Calculated properties

K2LiZnF6 [Fm-3m] / r²SCAN / calculated bandgap energy 0.0 eV
C18H30Ag6N4O18S2 [P-1] / r2SCAN+rVV10 / elastic stiffness constant C24 -2.4 GPa / elastic stiffness constant C25 -0.4 GPa / elastic stiffness constant C26 -0.5 GPa / elastic stiffness constant C34 3.9 GPa / elastic stiffness constant C35 -0.7 GPa / elastic stiffness constant C36 0.0 GPa
NiAuSn4 [P4/mmm] / r²SCAN / mean atomic volume 23 Å3/atom
YTi2Ga4 [I4/mmm] / r²SCAN / Y 4d orbital occupancy per atom 2.2 / occupied Y 4d band center relative to the Fermi level -2.25 eV / Ti 3d orbital occupancy per atom 2.9 / occupied Ti 3d band center relative to the Fermi level -1.50 eV / Ga 4s orbital occupancy per atom 1.1 / occupied Ga 4s band center relative to the Fermi level -6.77 eV
non-crystalline Si20C72H8 (mass density 2.715 g cm⁻³) / r2SCAN+rVV10 (remark: a learned potential made the glass) / isochoric specific heat capacity from harmonic phonons at 100 K 0.150 kJ/(kg K) / isochoric specific heat capacity from harmonic phonons at 150 K 0.304 kJ/(kg K) / isochoric specific heat capacity from harmonic phonons at 200 K 0.463 kJ/(kg K) / isochoric specific heat capacity from harmonic phonons at 250 K 0.615 kJ/(kg K) / isochoric specific heat capacity from harmonic phonons at 300 K 0.754 kJ/(kg K) / isochoric specific heat capacity from harmonic phonons at 400 K 0.983 kJ/(kg K)
strontium hafnate (SrHfO3) [Pnma], Ce_{Sr} / HSE06 (remark: further charges may be stable) / 300 K emission peak width (FWHM) for capture of a CBM electron by the +2 charge state 0.71 eV
RbMg4P3 [P4/mmm] / PET-OMat-S (machine-learned potential) / lowest optical-branch frequency at the BZ center (negative for an imaginary mode) 38.05 cm-1
La3Cu4Zn2 [C2/m] / r²SCAN / EFG V_zz (Zn) 7.74 ×10²¹ V/m² / asymmetry parameter η of the Zn EFG tensor 0.03 / Zn quadrupolar coupling constant C_Q (absolute value) 22.8 MHz / highest-frequency Zn NQR line 6.85 MHz
Sr2PdAu4Sn3 [P-4m2] / r²SCAN / Pd quadrupolar coupling constant C_Q (absolute value) 36.9 MHz / highest-frequency Pd NQR line 11.1 MHz
zirconium germanate (ZrGeO4) [I4_1/amd] / GW (G0W0 from r2SCAN) / calculated bandgap energy 6.9 eV
Cs2CoPd2S4 [Fmmm] / r2SCAN+rVV10 shifted to the HSE06 gap / static refractive index n(0) 2.46 / high-frequency relative permittivity 6.05 / index of refraction at 589 nm 2.79 / Δn(λ → ∞) 0.215 / Δn(589 nm) 0.301 / absorption threshold for vertical transitions at α = 1 μm⁻¹ 2.32 eV
calcium silicon nitride (CaSiN2) [Pbca], V_{N}, Wyckoff 8c, x = 0.2, y = 0.57, z = 0.41 / r2SCAN with HSE06 band edges (remark: further charges may be stable) / 300 K emission peak width (FWHM) for capture of a CBM electron by the +3 charge state 0.76 eV
CuMgO2 [Cmmm] / r2SCAN+U / Cu 3d PDOS at E_F (states/eV/Cu atom) 0.30 / O 2p PDOS at E_F (states/eV/O atom) 0.28
CdZnSe2 [P3m1] / r2SCAN+rVV10 and r2SCAN (remark: signs depend on the cell's orientation) / piezoelectric constant e15 -0.12 C/m2 / piezoelectric constant e22 0.19 C/m2 / piezoelectric constant e31 -0.13 C/m2 / piezoelectric constant e33 0.15 C/m2
Ag2CuTaTe4 [P-42m], at a temperature of 300 K / r2SCAN+rVV10 / lattice component of thermal conductivity (κ_l) 2.8 W m-1 K-1 / κ_lat without phonon-isotope scattering 2.9 W m-1 K-1 / lattice thermal conductivity at a grain size of 100 nm 1.3 W m-1 K-1 / phonon thermal diffusivity 2.1 mm²/s / C_V 1.35 MJ/(m³ K) / C_v-weighted anharmonic phonon linewidth as % of frequency 1.9
AlNpF6 [Fm-3m] / r2SCAN shifted to the HSE06 gap / absorption threshold for vertical transitions at α = 10 μm⁻¹ 5.89 eV / α at 589 nm (direct transitions only) 0.00 per μm / ideal solar cell efficiency for a 0.5 μm thick absorber with direct absorption only 0.1 %
SrPdZnGe2 [I-4m2] / r²SCAN / bulk modulus B 79 GPa
Bi2MgO6 [P42/mnm], at 300 K / r²SCAN / phonon frequency at which cumulative κ_lat reaches 50% of the total 59 cm-1 / phonon frequency at which cumulative κ_lat reaches 90% of the total 147 cm-1
IrBr3 [C2/m], at 300 K / r2SCAN+rVV10 / median group velocity of heat-carrying phonons along the direction of highest thermal conductivity 1.6 km s⁻¹ / median relaxation time of heat-carrying phonons along the highest-κ direction 25 ps
ScHf3Os4 [Im-3m], spin-orbit: if heavy / Ziman's formula (on r2SCAN's electron-phonon coupling, with PBEsol's spin-orbit correction) / (1/ρ)(dρ/dT) of the phonon-limited resistivity at 300 K in r2SCAN with any SOC correction 0.362 % per K
In3GaAs2Sb2 [Pmm2], +1% [010] uniaxial strain, lateral dimensions fixed / PBEsol / energy difference ΔE with respect to the unstrained lattice 0.578 meV/atom / tension-positive uniaxial stress 0.901 GPa
Ti4CuInC2 [P-6m2] / r²SCAN / unscreened Drude plasma energy 3.31 eV / lowest unscreened intraband plasma energy over electric-field directions 1.57 eV / ħω of the lowest plasmon 15.39 eV / total solar absorptance of an opaque surface 48 % / light transmittance τ_v of a 10 nm layer 28 % / width of the hyperbolic region 0.00 eV
tetragonal MgSiAs2(110) on rhombohedral RbPrSe2(10-11) / r2SCAN+rVV10 / separation work 0.57 J m-2 / shortest nearest-neighbor distance across the interface 2.34 angstrom / interface dipole Δ 1.82 eV
KTeS3 [P-1] / r2SCAN+rVV10 / convex hull distance ΔE_hull 17 meV/atom / atomisation energy per atom 3.05 eV/atom / density 3.10 g/cm^3 / energy of formation including the spin-orbit interaction -0.508 eV/atom
La3Ir2Pd2Sn4 [Immm], 193Ir Mössbauer spectrum / r²SCAN / Ir isomer shift δ (vs. Ir metal) -0.69 mm/s
RbZnPS4 [P21/m] / r2SCAN+rVV10 shifted to the HSE06 gap / refractive index n_b at 589 nm 2.06 / index of refraction at 589 nm for light polarized perpendicular to the ab-plane 2.07 / a-axis refractive index at 589 nm 2.24
Cu2FeGeS4 [I-42m] / r²SCAN / shear modulus 34.3 GPa / E-modulus 90.4 GPa / lateral contraction ratio ν 0.32 / density 4.33 g/cm^3 / modulus of hydrostatic compression 82.5 GPa / Ranganathan–Ostoja-Starzewski anisotropy index 1.0 [expt.: density 4.26 g/cm³ (tetragonal, X-ray density)]
PdAg2Sn4 [R-3m] / r²SCAN / density of states within about 0.2 eV of the Fermi energy 0.423 states/eV per atom
K3Cd2Cl2F5 [I4/mmm] / r²SCAN / m* of holes parallel to the (001) plane 2.6 m_0 / hole mass parallel to the c-axis 11 m_0
CaLa2PdIn3Ge2 [Amm2] / r²SCAN / Im ε_inter at ħω = 3 eV 14 / Im ε_inter at ħω = 5 eV 7.0
Rb3Pb2USe6 [C2/m] / r2SCAN+rVV10 / EFG V_zz (Pb) -1.55 ×10²¹ V/m² / asymmetry parameter η of the Pb EFG tensor 0.78
ScNb5Sn2 [P-4m2] / PBEsol / bulk modulus B 146 GPa